Calculated properties

## Al2Sc6O in Fm-3m, (1 1 0) slab, outermost layer 4 Sc, subsurface Sc2Al2O
r²SCAN results
work function φ: 3.06 eV

## Zr2HfS3Te3 in P1, free-standing 2D crystal, N = 3 layers
LDA results
work function φ: 5.35 eV

## FeCo2Pt5Ni2 in P4/mmm, (110) surface, 3.8 Å film
HSE06 results
remark: doubtful: the cells may be in different spin or electronic states, so their differences needn't come from the stated change
work function φ: 5.09 eV

## In6Ag3Sr2 in P-62m, (10-10) slab, 21.9 Å slab
HSE06 results
work function φ: 3.38 eV

## SnAuCu in I4/mmm, (1 0 1) slab, outermost layer a half-occupied layer of Cu, subsurface Sn
r²SCAN results
work function φ: 4.40 eV

## TiTe4 in P4/mcc, (0 0 1) slab, outermost layer a half-occupied layer of Te, subsurface Ti
r²SCAN+rVV10 results
work function φ: 5.43 eV

## IrCoTaMg in F-43m, (1 1 1) slab, outermost layer a half-occupied layer of Co, subsurface Mg
r²SCAN results
work function φ: 3.50 eV

## WPd3, (100) film, about 9 Å thick ({0001} on the underlying hexagonal axes), with Au for the outermost Pd
LDA results
work function φ: 5.50 eV

## RhIrW in P2_1/m, (0 1 0) slab, 10.8 Å slab
HISS results
work function φ: 5.17 eV

## HfAuAg in P4/nmm, (100) surface, 10.3 Å film
HISS+SOC results
work function φ: 3.75 eV

## GaCo2Y6 in Immm, (1 0 1) slab, outermost layer a half-occupied layer of Ga, subsurface YCo
r²SCAN results
work function φ: 3.46 eV

## Ga2La5 in Ibam, (1 1 0) slab, 14.0 Å slab
HSE12s results
work function φ: 2.94 eV

## Mn3Ge in P6_3/mmc, (0001) slab, 4.1 Å slab
PBEsol results
work function φ: 4.82 eV

## IrK2O4 in C2/m, (0 0 1) slab, 11.6 Å slab
BEEF-vdW results
work function φ: 3.38 eV

## NiSrSi3 in I4mm, (1 0 1) slab, outermost layer a half-occupied layer of Sr, subsurface Si and Ni
r²SCAN results
work function φ: 2.48 eV

## Ga3PdEu in Cmcm, (1 1 0) slab, outermost layer Ga, subsurface 2 Ga
r²SCAN results
work function φ: 4.08 eV

## AlB2-type HfB2 in P6/mmm, (10-11) surface, 14.9 Å film
HSE06 results
work function φ: 4.31 eV
experiment: HfB2 (P6/mmm): work function = 3.6 eV (298 K)

## Mo4W8V in R-3m, (10-11) slab, 3.8 Å slab
PBEsol results
work function φ: 4.29 eV

## AlPtHf in P-62m, (0001) slab, outermost layer Hf3Pt, subsurface Pt2Al3
r²SCAN results
work function φ: 4.29 eV

## Ir2Zr3Y in Pmc2_1, (0 0 1) slab, outermost layer Zr, subsurface Ir, Ir, Zr and Zr
r²SCAN results
work function φ: 3.35 eV

## Al2BaGe2 in I4/mmm, (1 0 0) slab, 4.3 Å slab
LDA results
work function φ: 4.12 eV

## rock-salt ScAs in Fm-3m, (001) surface, 8.1 Å film
r²SCAN+SOC results
work function φ: 4.09 eV

## AlRuMnTi in F-43m, (1 1 0) slab, 4.2 Å slab
PBEsol results
remark: doubtful
work function φ: 4.48 eV

## L21 InNi2Zr, (1 1 0) slab, 4.4 Å slab
vdW-DF-C09 results
work function φ: 3.77 eV

## La3Pt4Zn7 in C2/m, (112) surface
r²SCAN results
work function φ: 3.47 eV

## C1b RhMnSb, (1 0 0) slab, outermost layer MnSb, subsurface Rh
r²SCAN results
work function φ: 4.20 eV

## cubic Laves phase Co2Y in Fd-3m, (1 0 0) slab
r²SCAN results
work function φ: 3.09 eV

## Pt2PdSc4 in R-3m, (01-12) slab, outermost layer Pd, subsurface 2 Sc
r²SCAN results
work function φ: 3.44 eV

## Ta2CN in P4/mmm, (0 0 1) slab, outermost layer TaN, subsurface TaC
r²SCAN results
work function φ: 2.98 eV

## Sn2Rh4YCa in P-6m2, (11-20) slab, 8.9 Å slab
HSE06 results
work function φ: 3.86 eV

## Pt2Ni5 in C2/m, (0 0 1) slab, outermost layer a half-occupied layer of Ni, subsurface Pt
r²SCAN results
work function φ: 4.82 eV

## AlCr2VB4 in Pmmm, (1 0 0) slab, outermost layer VAlB2, subsurface Cr2B2
r²SCAN results
work function φ: 4.51 eV